crystal & symmetry & case & measured & theory & result \\
\hline
TbNbRu2 & Fm-3m & - & - & r²SCAN & density 10.83 g/cm³; energy above competing phases 68 meV/atom; states at Fermi level 0.19 per eV per atom \\
FeMnMgF6 & #102 & - & - & r2SCAN+U & density 3.81 g/cm³; energy above competing phases 7 meV/atom \\
AuBa2Sb & #225 & - & - & r2SCAN+rVV10 & density 7.15 g/cm³; cohesive energy 3.87 eV/atom \\
Lu2U3O10 & C2/m & - & - & r²SCAN & density 10.77 g/cm³; cohesive energy 7.29 eV/atom; states at Fermi level 0.30 per eV per atom \\
MoReAlGe3 & P4/nmm & - & - & PBE & density 9.73 g/cm³; energy above competing phases 26 meV/atom; cohesive energy 4.95 eV/atom; states at Fermi level 0.15 per eV per atom \\
YLiSe2 & #156 & - & - & r2SCAN+rVV10 & density 4.44 g/cm³; energy above competing phases 22 meV/atom; cohesive energy 4.78 eV/atom \\
AgYSe2 & #160 & - & AgYSe2 (orthorhombic, AgErSe2 type, P212121): density = 5.79 g/cm³ (X-ray density) & r²SCAN & density 5.52 g/cm³; energy above competing phases 32 meV/atom; cohesive energy 4.41 eV/atom \\
WTe2 & #11 & - & WTe2 (orthorhombic, Pmn21): density = 9.43 g/cm³ (298 K) & r2SCAN+D4 & density 8.86 g/cm³; energy above competing phases 12 meV/atom; states at Fermi level 0.14 per eV per atom \\
filled skutterudite Fe4ThP12 & - & - & - & r²SCAN & density 5.83 g/cm³; energy above competing phases -38 meV/atom; cohesive energy 4.44 eV/atom \\
Tl2TiTeO6 & R3 & - & - & r2SCAN+rVV10 & density 6.80 g/cm³; energy above competing phases -18 meV/atom; cohesive energy 4.67 eV/atom \\
Ge4TeSe3 & #156 & - & - & r2SCAN+D4 & density 5.41 g/cm³; energy above competing phases 14 meV/atom \\
In2Pd3MgLi2 & #47 & without spin polarization & - & r2SCAN+rVV10 & density 7.49 g/cm³; cohesive energy 3.52 eV/atom; states at Fermi level 0.339 per eV per atom \\
ZrCdTlF7 & #63 & - & - & r²SCAN & density 5.58 g/cm³; energy above competing phases 2 meV/atom; cohesive energy 4.69 eV/atom \\
MoTaS4 & #156 & - & - & r2SCAN+rVV10 & density 5.95 g/cm³; energy above competing phases 40 meV/atom; cohesive energy 5.47 eV/atom; states at Fermi level 0.20 per eV per atom \\
NiAgCl4 & #2 & - & - & r2SCAN+rVV10 & density 3.98 g/cm³; energy above competing phases 29 meV/atom; cohesive energy 3.04 eV/atom \\
CoMnB & #127 & - & - & r²SCAN & density 7.33 g/cm³; cohesive energy 4.97 eV/atom; states at Fermi level 0.38 per eV per atom \\
LiCa4Ge2Si & I4/mcm & - & - & r²SCAN & density 2.72 g/cm³; energy above competing phases 66 meV/atom; cohesive energy 3.37 eV/atom; states at Fermi level 0.76 per eV per atom \\
Pd & Fm-3m & +1.5% biaxial strain in the (001) plane & unstrained Pd (Fm-3m): density = 12.02 g/cm³ (wrought metal) & PBEsol & density 12.07 g/cm³; mean distance to the nearest neighbour 2.730 Å; shortest distance from Pd to its first shell of neighbours 2.730 Å; longest distance from Pd to its first shell of neighbours 2.781 Å; strain normal to the (001) plane -2.251 % \\
UAgF6 & #84 & - & - & r²SCAN & density 6.56 g/cm³; energy above competing phases -53 meV/atom; cohesive energy 4.88 eV/atom \\
Ga3Mo2Hf3H & #193 & - & - & r²SCAN & density 11.13 g/cm³; energy above competing phases 26 meV/atom; cohesive energy 5.04 eV/atom; states at Fermi level 0.64 per eV per atom \\
BeKB3N4 & #25 & - & - & r²SCAN & density 1.87 g/cm³; cohesive energy 5.95 eV/atom \\
Mg2NCl & #166 & - & - & r²SCAN & density 2.92 g/cm³; energy above competing phases 5 meV/atom; cohesive energy 3.76 eV/atom \\
TaNS & #166 & - & - & r2SCAN+rVV10 & density 8.12 g/cm³; cohesive energy 6.63 eV/atom \\
ScBN2 & #166 & - & - & r²SCAN & density 2.96 g/cm³; energy above competing phases 226 meV/atom; cohesive energy 6.50 eV/atom \\
beta-Zn2BaAs2 & - & - & - & r²SCAN & density 6.02 g/cm³; cohesive energy 2.96 eV/atom; states at Fermi level 0.006 per eV per atom \\
Na3AlTi2O6 & C2/m & - & - & r²SCAN & density 3.86 g/cm³; energy above competing phases 37 meV/atom; cohesive energy 5.47 eV/atom \\
Zr3PtPb4O12 & #161 & - & - & r²SCAN & density 8.88 g/cm³; energy above competing phases 52 meV/atom; cohesive energy 5.64 eV/atom \\
GeMo2Si3N8 & #6 & - & - & r²SCAN & density 5.05 g/cm³; energy above competing phases -6 meV/atom; cohesive energy 5.72 eV/atom \\
Tl3TeO3F & #146 & - & - & r²SCAN & density 7.66 g/cm³; energy above competing phases 10 meV/atom; cohesive energy 3.44 eV/atom \\
RuMoP & #62 & without spin polarization & - & r²SCAN & density 9.39 g/cm³; cohesive energy 5.66 eV/atom; states at Fermi level 0.788 per eV per atom \\
MoO3·2H2O & P21 & - & H2MoO4(H2O) (P21/c): density = 3.1 g/cm³ (298 K) & r2SCAN+rVV10 & density 2.78 g/cm³; energy above competing phases 17 meV/atom; cohesive energy 4.42 eV/atom \\
Zr2FeSb2 & Pmn21 & - & - & r²SCAN & density 7.44 g/cm³; cohesive energy 4.84 eV/atom; states at Fermi level 0.235 per eV per atom \\